Calculated properties

Q: What does HSE06 hybrid DFT give for the (110) surface of AgInCr4Se8 (F-43m) (ending in Cr over 2 Se, from the bulk band edges)?
A: The surface electron affinity is 4.88 eV.

Q: What does DFT-LDA give for a neutral vacancy on the C sublattice (site 1 of 3) in a sheet of CuB2C8N8 (19-atom supercell) (remark: doubtful)?
A: The electron affinity is 7.03 eV.

Task: estimate the HSE06 hybrid DFT result for the (10$\bar{1}$1) surface plane of rhombohedral Sr$_{4}$RuO$_{6}$ (strontium ruthenium oxide) (R$\bar{3}$c) (Sr termination above O, from the bulk band edges).
Answer: surface electron affinity 1.69 eV

Q: What does r2SCAN meta-GGA give for the (001) surface of CrThS3 (Pnma) (ending in Th over 2 S, from the bulk band edges)?
A: The surface electron affinity is 3.16 eV.

Q: What does r2SCAN meta-GGA give for the (110) surface of Cu3N (Pm-3m) (ending in CuN over 2 Cu, from the bulk band edges)?
A: The surface electron affinity is 5.37 eV.

Q: What does r2SCAN+rVV10 give for triclinic Nd(NH$_{2}$SO$_{3}$)$_{3}$·2H$_{2}$O (01$\bar{1}$) (P$\bar{1}$) (O (out of HO) termination above H, H (out of HO) and HSO, from the bulk band edges) (remark: 4f levels left out)?
A: The surface electron affinity is 1.92 eV.

Q: What does r2SCAN meta-GGA give for monoclinic TeSe$_{5}$ (100) (C2) (10.5 Å thick layer)?
A: The surface electron affinity is 4.96 eV.

Q: What does r2SCAN meta-GGA give for trigonal ordered Sr$_{0.5}$Ca$_{0.5}$ZnSi (11$\bar{2}$0) (P$\bar{3}$m1) (10.5 Å thick layer)?
A: The surface electron affinity is 3.46 eV.

Task: estimate the HSE06 hybrid DFT result for tetragonal ordered Ga$_{0.75}$Al$_{0.25}$P (110) (I$\bar{4}$2m) (Ga$_{2}$P$_{2}$ termination above GaAlP$_{2}$, from the bulk band edges).
Answer: surface electron affinity 3.62 eV

Task: estimate the r2SCAN meta-GGA result for monoclinic LaCO (001) (C2/m) (O termination above La, from the bulk band edges).
Answer: surface electron affinity 2.04 eV

Task: estimate the vdW-DF-cx result for the (001) surface plane of orthorhombic ScAgSe$_{2}$ (scandium silver selenide) (P2$_{1}$2$_{1}$2$_{1}$) (19.6 Å thick layer).
Answer: surface electron affinity 4.76 eV

Q: What does r2SCAN+U give for monoclinic Ni(VO)$_{2}$(PO$_{4}$)$_{2}$ (010) (P2$_{1}$/c) (half a plane of O termination above V, from the bulk band edges)?
A: The surface electron affinity is 4.51 eV.

Task: estimate the r2SCAN meta-GGA result for hexagonal BaTiO$_{3}$ (10$\bar{1}$2) (P6$_{3}$/mmc) (2 O termination above Ba$_{3}$O$_{3}$ (out of Ba$_{4}$O$_{4}$), Ti and O, from the bulk band edges).
Answer: surface electron affinity 2.75 eV
As measured, BaTiO3 (phase not stated) has a surface electron affinity of 3.82 eV (conduction band minimum relative to vacuum).

Task: estimate the r2SCAN meta-GGA result for the (110) surface plane of cubic Sr$_{2}$MgWO$_{6}$ (strontium magnesium tungsten oxide) (Fm$\bar{3}$m) (2 O termination above Sr$_{2}$MgWO$_{2}$, from the bulk band edges).
Answer: surface electron affinity 3.05 eV

Task: estimate the HLE17 result for rhombohedral Al$_{2}$B$_{2}$P$_{3}$Sb (11$\bar{2}$0) (R3m) (7.3 Å thick layer).
Answer: surface electron affinity 5.01 eV

Task: estimate the HSE06 hybrid DFT result for the (001) surface of Sr2TmTaO6 (P21/c) (ending in 2 O over TmTa, from the bulk band edges) (remark: 4f levels left out).
Answer: surface electron affinity 1.20 eV

Task: estimate the r2SCAN meta-GGA result for a (001) film of Sr$_{2}$NF (≈13 Å thick, F → Cl substitution at the outermost F sites).
Answer: electron affinity 1.78 eV

Task: estimate the HSE06 hybrid DFT result for the (001) surface of tetragonal ZrOS (P4/nmm) (ending in S over Zr, from the bulk band edges).
Answer: surface electron affinity 5.53 eV

Task: estimate the r2SCAN meta-GGA result for the (0001) surface plane of trigonal SrRu$_{2}$O$_{6}$ (strontium ruthenium oxide) (P$\bar{3}$1m) (half a plane of Sr termination above 3 O, from the bulk band edges).
Answer: surface electron affinity 2.62 eV

Q: What does HSE06 hybrid DFT give for tetragonal Bi$_{2}$OSe$_{2}$ (100) (P4/nmm) (Bi$_{2}$OSe$_{2}$ termination above Bi$_{2}$OSe$_{2}$, from the bulk band edges)?
A: The surface electron affinity is 4.08 eV.

Q: What does HSE06 hybrid DFT give for the (010) surface plane of orthorhombic Y$_{2}$ScN$_{3}$ (yttrium scandium nitride) (Immm) (Y$_{2}$ScN$_{3}$ termination above Y$_{2}$ScN$_{3}$, from the bulk band edges)?
A: The surface electron affinity is 2.71 eV.

Task: estimate the HSE06 hybrid DFT result for monoclinic La$_{2}$Si$_{3}$O$_{9}$ (001) (C2/m) (half a plane of O termination above 2 O and Si, from the bulk band edges).
Answer: surface electron affinity 1.38 eV

Q: What does r2SCAN meta-GGA give for the (112) surface plane of schiavinatoite (NbBO$_{4}$) (O termination above O and NbB, from the bulk band edges)?
A: The surface electron affinity is 4.92 eV.

Task: estimate the r2SCAN meta-GGA result for monoclinic Na$_{2}$Cu(SO$_{4}$)$_{2}$·2H$_{2}$O (100) (P2$_{1}$/c) (half a plane of CuO$_{2}$ termination above H, from the bulk band edges).
Answer: surface electron affinity 5.10 eV